Calculated properties

According to r2SCAN, NbAgZn6 [P4/mmm] has a density of electronic states at ε$_{F}$ of 0.40 per eV per atom.